Simulation summary

Q: What does r2SCAN + SOC give for holes in ordered Sr0.5Ca0.5O2 (space group C2/m)?
A: The absolute Seebeck coefficient S(T = 300 K) at doping level N = 1e+18 cm⁻³ is 720 uV/K, the absolute Seebeck coefficient S(T = 300 K) at doping level N = 1e+19 cm⁻³ is 522 uV/K, the absolute Seebeck coefficient S(T = 300 K) at doping level N = 1e+20 cm⁻³ is 325 uV/K and the absolute Seebeck coefficient S(T = 300 K) at doping level N = 1e+21 cm⁻³ is 143 uV/K.

Q: What does r2SCAN + SOC give for holes in Bi4SnTe7 (space group P-3m1) (remark: The undoped crystal's own electrons and holes change the coefficient by 10 μV/K or more up to 10¹⁹ per cm³ at 300 K, up to 10²⁰ at 600 K and up to 10²⁰ at 900 K, and the second set's often at heavier doping and lower temperature too. Those values, of which some even have their sign reversed, hang on the gap, and on giving electrons and holes the same relaxation time. r2SCAN usually makes a gap too narrow. HSE06 gives these bands a gap of 0.06 eV)?
A: The absolute Seebeck coefficient S(T = 300 K) at doping level N = 1e+18 cm⁻³ is 96 uV/K, the absolute Seebeck coefficient S(T = 300 K) at doping level N = 1e+19 cm⁻³ is 178 uV/K and the absolute Seebeck coefficient S(T = 300 K) at doping level N = 1e+20 cm⁻³ is 114 uV/K.

Q: What does r2SCAN + SOC give for electrons in Li4SnS4 (space group Pnma)?
A: The absolute Seebeck coefficient S(T = 300 K) at doping level N = 1e+18 cm⁻³ is -627 uV/K, the absolute Seebeck coefficient S(T = 300 K) at doping level N = 1e+19 cm⁻³ is -430 uV/K, the absolute Seebeck coefficient S(T = 300 K) at doping level N = 1e+20 cm⁻³ is -239 uV/K and the absolute Seebeck coefficient S(T = 300 K) at doping level N = 1e+21 cm⁻³ is -63 uV/K.

Q: What does HSE06 + SOC give for holes in Li2AgGe (space group R-3m)?
A: The absolute Seebeck coefficient S(T = 300 K) at doping level N = 1e+18 cm⁻³ is 3 uV/K, the absolute Seebeck coefficient S(T = 300 K) at doping level N = 1e+19 cm⁻³ is 3 uV/K and the absolute Seebeck coefficient S(T = 300 K) at doping level N = 1e+20 cm⁻³ is 3 uV/K.

Q: What does HSE06 + SOC give for holes in Ba4YSbO8 (space group Cmmm) (remark: The holes are so heavy that they may hop rather than move in bands, which the calculation assumes)?
A: The absolute Seebeck coefficient S(T = 300 K) at doping level N = 1e+18 cm⁻³ is 693 uV/K, the absolute Seebeck coefficient S(T = 300 K) at doping level N = 1e+19 cm⁻³ is 495 uV/K, the absolute Seebeck coefficient S(T = 300 K) at doping level N = 1e+20 cm⁻³ is 300 uV/K and the absolute Seebeck coefficient S(T = 300 K) at doping level N = 1e+21 cm⁻³ is 120 uV/K.

Q: What does HSE06 + SOC give for holes in CaSO4 (space group P6222)?
A: The absolute Seebeck coefficient S(T = 300 K) at doping level N = 1e+18 cm⁻³ is 666 uV/K, the absolute Seebeck coefficient S(T = 300 K) at doping level N = 1e+19 cm⁻³ is 468 uV/K, the absolute Seebeck coefficient S(T = 300 K) at doping level N = 1e+20 cm⁻³ is 274 uV/K and the absolute Seebeck coefficient S(T = 300 K) at doping level N = 1e+21 cm⁻³ is 110 uV/K.

Q: What does r2SCAN + SOC give for holes in CdV2O6 (space group C2/m)?
A: The absolute Seebeck coefficient S(T = 300 K) at doping level N = 1e+18 cm⁻³ is 798 uV/K, the absolute Seebeck coefficient S(T = 300 K) at doping level N = 1e+19 cm⁻³ is 600 uV/K, the absolute Seebeck coefficient S(T = 300 K) at doping level N = 1e+20 cm⁻³ is 402 uV/K and the absolute Seebeck coefficient S(T = 300 K) at doping level N = 1e+21 cm⁻³ is 206 uV/K.

Task: estimate the HSE06 + SOC result for electrons in the conduction band of TlHgAsS3 (space group Cmce).
Answer: absolute Seebeck coefficient S(T = 300 K) at doping level N = 1e+18 cm⁻³ -424 uV/K, absolute Seebeck coefficient S(T = 300 K) at doping level N = 1e+19 cm⁻³ -231 uV/K and absolute Seebeck coefficient S(T = 300 K) at doping level N = 1e+20 cm⁻³ -78 uV/K

Task: estimate the r2SCAN + SOC result for electrons in the conduction band of wurtz-stannite Ag2ZnSiS4.
Answer: absolute Seebeck coefficient S(T = 300 K) at doping level N = 1e+18 cm⁻³ -307 uV/K, absolute Seebeck coefficient S(T = 300 K) at doping level N = 1e+19 cm⁻³ -131 uV/K and absolute Seebeck coefficient S(T = 300 K) at doping level N = 1e+20 cm⁻³ -35 uV/K

Q: What does r2SCAN + SOC give for electrons in the conduction band of GeAs4Te7 (space group P-3m1) (remark: The undoped crystal's own electrons and holes change the coefficient by 10 μV/K or more up to 10¹⁸ per cm³ at 300 K, up to 10¹⁹ at 600 K and up to 10²⁰ at 900 K, and the second set's often at heavier doping and lower temperature too. Those values, of which some even have their sign reversed, hang on the gap, and on giving electrons and holes the same relaxation time. r2SCAN usually makes a gap too narrow)?
A: The absolute Seebeck coefficient S(T = 300 K) at doping level N = 1e+18 cm⁻³ is -177 uV/K, the absolute Seebeck coefficient S(T = 300 K) at doping level N = 1e+19 cm⁻³ is -154 uV/K and the absolute Seebeck coefficient S(T = 300 K) at doping level N = 1e+20 cm⁻³ is -113 uV/K.

Q: What does HSE06 + SOC give for electrons in the conduction band of Bi4Ge3O12 (space group I-43d)?
A: The absolute Seebeck coefficient S(T = 300 K) at doping level N = 1e+18 cm⁻³ is -679 uV/K, the absolute Seebeck coefficient S(T = 300 K) at doping level N = 1e+19 cm⁻³ is -480 uV/K, the absolute Seebeck coefficient S(T = 300 K) at doping level N = 1e+20 cm⁻³ is -281 uV/K and the absolute Seebeck coefficient S(T = 300 K) at doping level N = 1e+21 cm⁻³ is -80 uV/K.

Task: estimate the HSE06 + SOC result for electrons in BiAsTeSe2 (space group R3m).
Answer: absolute Seebeck coefficient S(T = 300 K) at doping level N = 1e+18 cm⁻³ -215 uV/K, absolute Seebeck coefficient S(T = 300 K) at doping level N = 1e+19 cm⁻³ -85 uV/K and absolute Seebeck coefficient S(T = 300 K) at doping level N = 1e+20 cm⁻³ -53 uV/K

Task: estimate the r2SCAN + SOC result for holes in BaSiF6 (space group R-3m).
Answer: absolute Seebeck coefficient S(T = 300 K) at doping level N = 1e+18 cm⁻³ 662 uV/K, absolute Seebeck coefficient S(T = 300 K) at doping level N = 1e+19 cm⁻³ 464 uV/K, absolute Seebeck coefficient S(T = 300 K) at doping level N = 1e+20 cm⁻³ 270 uV/K and absolute Seebeck coefficient S(T = 300 K) at doping level N = 1e+21 cm⁻³ 102 uV/K

Task: estimate the r2SCAN + SOC result for holes in NaAlO2 (space group Pna21).
Answer: absolute Seebeck coefficient S(T = 300 K) at doping level N = 1e+18 cm⁻³ 769 uV/K, absolute Seebeck coefficient S(T = 300 K) at doping level N = 1e+19 cm⁻³ 571 uV/K, absolute Seebeck coefficient S(T = 300 K) at doping level N = 1e+20 cm⁻³ 374 uV/K and absolute Seebeck coefficient S(T = 300 K) at doping level N = 1e+21 cm⁻³ 184 uV/K

Task: estimate the HSE06 + SOC result for electrons in the conduction band of CuSnIrS4 (space group Imma).
Answer: absolute Seebeck coefficient S(T = 300 K) at doping level N = 1e+18 cm⁻³ -391 uV/K, absolute Seebeck coefficient S(T = 300 K) at doping level N = 1e+19 cm⁻³ -202 uV/K and absolute Seebeck coefficient S(T = 300 K) at doping level N = 1e+20 cm⁻³ -70 uV/K

Task: estimate the r2SCAN + SOC result for holes in chalcopyrite CuGaSe2 (remark: The undoped crystal's own electrons and holes change the coefficient by 10 μV/K or more up to 10¹⁸ per cm³ at 600 K and up to 10¹⁹ at 900 K, and the second set's often at heavier doping and lower temperature too. Those values, of which some even have their sign reversed, hang on the gap, and on giving electrons and holes the same relaxation time. r2SCAN usually makes a gap too narrow. HSE06 gives these bands a gap of 1.30 eV).
Answer: absolute Seebeck coefficient S(T = 300 K) at doping level N = 1e+18 cm⁻³ 468 uV/K, absolute Seebeck coefficient S(T = 300 K) at doping level N = 1e+19 cm⁻³ 284 uV/K, absolute Seebeck coefficient S(T = 300 K) at doping level N = 1e+20 cm⁻³ 148 uV/K and absolute Seebeck coefficient S(T = 300 K) at doping level N = 1e+21 cm⁻³ 67 uV/K

Task: estimate the r2SCAN + SOC result for electrons in the conduction band of luzonite Cu3AsS4 (remark: The undoped crystal's own electrons and holes change the coefficient by 10 μV/K or more up to 10¹⁹ per cm³ at 300 K, up to 10²⁰ at 600 K and up to 10²⁰ at 900 K, and the second set's often at heavier doping and lower temperature too. Those values, of which some even have their sign reversed, hang on the overlap, and on giving electrons and holes the same relaxation time. r2SCAN can close a real gap. HSE06 gives these bands a gap of 0.72 eV).
Answer: absolute Seebeck coefficient S(T = 300 K) at doping level N = 1e+18 cm⁻³ 15 uV/K, absolute Seebeck coefficient S(T = 300 K) at doping level N = 1e+19 cm⁻³ -21 uV/K, absolute Seebeck coefficient S(T = 300 K) at doping level N = 1e+20 cm⁻³ -90 uV/K and absolute Seebeck coefficient S(T = 300 K) at doping level N = 1e+21 cm⁻³ -30 uV/K

Q: What does HSE06 + SOC give for holes in Ca3SnTe4 (space group P4/mmm)?
A: The absolute Seebeck coefficient S(T = 300 K) at doping level N = 1e+18 cm⁻³ is 391 uV/K, the absolute Seebeck coefficient S(T = 300 K) at doping level N = 1e+19 cm⁻³ is 195 uV/K and the absolute Seebeck coefficient S(T = 300 K) at doping level N = 1e+20 cm⁻³ is 39 uV/K.

Q: What does DFT-HSE06 give for electrons in Na3SmBr6 (space group R-3)?
A: The absolute Seebeck coefficient S(T = 300 K) at doping level N = 1e+18 cm⁻³ is -733 uV/K, the absolute Seebeck coefficient S(T = 300 K) at doping level N = 1e+19 cm⁻³ is -535 uV/K, the absolute Seebeck coefficient S(T = 300 K) at doping level N = 1e+20 cm⁻³ is -337 uV/K and the absolute Seebeck coefficient S(T = 300 K) at doping level N = 1e+21 cm⁻³ is -142 uV/K.

Task: estimate the r2SCAN + SOC result for electrons in the conduction band of Zr2RuPtSb2 (space group I-42d) (remark: The undoped crystal's own electrons and holes change the coefficient by 10 μV/K or more up to 10¹⁸ per cm³ at 900 K, and the second set's often at heavier doping and lower temperature too. Those values hang on the gap, and on giving electrons and holes the same relaxation time. HSE06 gives these bands a gap of 1.59 eV).
Answer: absolute Seebeck coefficient S(T = 300 K) at doping level N = 1e+18 cm⁻³ -572 uV/K, absolute Seebeck coefficient S(T = 300 K) at doping level N = 1e+19 cm⁻³ -376 uV/K, absolute Seebeck coefficient S(T = 300 K) at doping level N = 1e+20 cm⁻³ -191 uV/K and absolute Seebeck coefficient S(T = 300 K) at doping level N = 1e+21 cm⁻³ -74 uV/K

Task: estimate the HSE06 + SOC result for holes in Sr3Ga3Ge2TaO14 (space group P321).
Answer: absolute Seebeck coefficient S(T = 300 K) at doping level N = 1e+18 cm⁻³ 742 uV/K, absolute Seebeck coefficient S(T = 300 K) at doping level N = 1e+19 cm⁻³ 544 uV/K, absolute Seebeck coefficient S(T = 300 K) at doping level N = 1e+20 cm⁻³ 348 uV/K and absolute Seebeck coefficient S(T = 300 K) at doping level N = 1e+21 cm⁻³ 158 uV/K

Task: estimate the HSE06 + SOC result for electrons in the conduction band of BiTeCl (space group P63mc).
Answer: absolute Seebeck coefficient S(T = 300 K) at doping level N = 1e+18 cm⁻³ -334 uV/K, absolute Seebeck coefficient S(T = 300 K) at doping level N = 1e+19 cm⁻³ -151 uV/K and absolute Seebeck coefficient S(T = 300 K) at doping level N = 1e+20 cm⁻³ -50 uV/K

Q: What does HSE06 + SOC give for electrons in the conduction band of Al5P3S3 (space group Pmm2)?
A: The absolute Seebeck coefficient S(T = 300 K) at doping level N = 1e+18 cm⁻³ is -443 uV/K, the absolute Seebeck coefficient S(T = 300 K) at doping level N = 1e+19 cm⁻³ is -252 uV/K, the absolute Seebeck coefficient S(T = 300 K) at doping level N = 1e+20 cm⁻³ is -104 uV/K and the absolute Seebeck coefficient S(T = 300 K) at doping level N = 1e+21 cm⁻³ is -29 uV/K.

Q: What does r2SCAN + SOC give for electrons in the conduction band of SrTi(AsO4)2 (space group C2/m)?
A: The absolute Seebeck coefficient S(T = 300 K) at doping level N = 1e+18 cm⁻³ is -609 uV/K, the absolute Seebeck coefficient S(T = 300 K) at doping level N = 1e+19 cm⁻³ is -411 uV/K, the absolute Seebeck coefficient S(T = 300 K) at doping level N = 1e+20 cm⁻³ is -214 uV/K and the absolute Seebeck coefficient S(T = 300 K) at doping level N = 1e+21 cm⁻³ is -46 uV/K.

Q: What does r2SCAN + SOC give for electrons in the conduction band of SrAu2F12 (space group P-4m2)?
A: The absolute Seebeck coefficient S(T = 300 K) at doping level N = 1e+18 cm⁻³ is -598 uV/K, the absolute Seebeck coefficient S(T = 300 K) at doping level N = 1e+19 cm⁻³ is -401 uV/K, the absolute Seebeck coefficient S(T = 300 K) at doping level N = 1e+20 cm⁻³ is -221 uV/K and the absolute Seebeck coefficient S(T = 300 K) at doping level N = 1e+21 cm⁻³ is -95 uV/K.

Task: estimate the HSE06 + SOC result for holes in La3YS6 (space group R-3).
Answer: absolute Seebeck coefficient S(T = 300 K) at doping level N = 1e+18 cm⁻³ 577 uV/K, absolute Seebeck coefficient S(T = 300 K) at doping level N = 1e+19 cm⁻³ 382 uV/K, absolute Seebeck coefficient S(T = 300 K) at doping level N = 1e+20 cm⁻³ 212 uV/K and absolute Seebeck coefficient S(T = 300 K) at doping level N = 1e+21 cm⁻³ 88 uV/K

Task: estimate the r2SCAN + SOC result for holes in BaCuAs (space group P-6m2) (remark: The undoped crystal's own electrons and holes change the coefficient by 10 μV/K or more up to 10¹⁸ per cm³ at 300 K, up to 10¹⁹ at 600 K and up to 10²⁰ at 900 K, and the second set's often at heavier doping and lower temperature too. Those values hang on the gap, and on giving electrons and holes the same relaxation time. r2SCAN usually makes a gap too narrow. HSE06 gives these bands a gap of 0.55 eV).
Answer: absolute Seebeck coefficient S(T = 300 K) at doping level N = 1e+18 cm⁻³ 201 uV/K, absolute Seebeck coefficient S(T = 300 K) at doping level N = 1e+19 cm⁻³ 194 uV/K and absolute Seebeck coefficient S(T = 300 K) at doping level N = 1e+20 cm⁻³ 78 uV/K

Q: What does r2SCAN + SOC give for electrons in the conduction band of ordered Hf0.875Ti0.125O2 (space group P1) (remark: The electrons are so heavy that they may hop rather than move in bands, which the calculation assumes)?
A: The absolute Seebeck coefficient S(T = 300 K) at doping level N = 1e+18 cm⁻³ is -782 uV/K, the absolute Seebeck coefficient S(T = 300 K) at doping level N = 1e+19 cm⁻³ is -583 uV/K, the absolute Seebeck coefficient S(T = 300 K) at doping level N = 1e+20 cm⁻³ is -385 uV/K and the absolute Seebeck coefficient S(T = 300 K) at doping level N = 1e+21 cm⁻³ is -184 uV/K.

Q: What does r2SCAN + SOC give for holes in Cd2ZnSe2S (space group Cmc21)?
A: The absolute Seebeck coefficient S(T = 300 K) at doping level N = 1e+18 cm⁻³ is 480 uV/K, the absolute Seebeck coefficient S(T = 300 K) at doping level N = 1e+19 cm⁻³ is 291 uV/K, the absolute Seebeck coefficient S(T = 300 K) at doping level N = 1e+20 cm⁻³ is 142 uV/K and the absolute Seebeck coefficient S(T = 300 K) at doping level N = 1e+21 cm⁻³ is 50 uV/K.

Q: What does HSE06 + SOC give for holes in K(NH3)2NH2 (space group C2221)?
A: The absolute Seebeck coefficient S(T = 300 K) at doping level N = 1e+18 cm⁻³ is 755 uV/K, the absolute Seebeck coefficient S(T = 300 K) at doping level N = 1e+19 cm⁻³ is 557 uV/K, the absolute Seebeck coefficient S(T = 300 K) at doping level N = 1e+20 cm⁻³ is 358 uV/K and the absolute Seebeck coefficient S(T = 300 K) at doping level N = 1e+21 cm⁻³ is 161 uV/K.

Task: estimate the r2SCAN + SOC result for electrons in the conduction band of AsTeSe2 (space group P1) (remark: The undoped crystal's own electrons and holes change the coefficient by 10 μV/K or more up to 10¹⁸ per cm³ at 900 K, and the second set's often at heavier doping and lower temperature too. Those values hang on the gap, and on giving electrons and holes the same relaxation time. r2SCAN usually makes a gap too narrow. HSE06 gives these bands a gap of 1.35 eV).
Answer: absolute Seebeck coefficient S(T = 300 K) at doping level N = 1e+18 cm⁻³ -533 uV/K, absolute Seebeck coefficient S(T = 300 K) at doping level N = 1e+19 cm⁻³ -337 uV/K, absolute Seebeck coefficient S(T = 300 K) at doping level N = 1e+20 cm⁻³ -158 uV/K and absolute Seebeck coefficient S(T = 300 K) at doping level N = 1e+21 cm⁻³ -53 uV/K

Q: What does r2SCAN + SOC give for electrons in the conduction band of C4H14F5N2Sc (space group Ibam)?
A: The absolute Seebeck coefficient S(T = 300 K) at doping level N = 1e+18 cm⁻³ is -784 uV/K, the absolute Seebeck coefficient S(T = 300 K) at doping level N = 1e+19 cm⁻³ is -586 uV/K, the absolute Seebeck coefficient S(T = 300 K) at doping level N = 1e+20 cm⁻³ is -387 uV/K and the absolute Seebeck coefficient S(T = 300 K) at doping level N = 1e+21 cm⁻³ is -186 uV/K.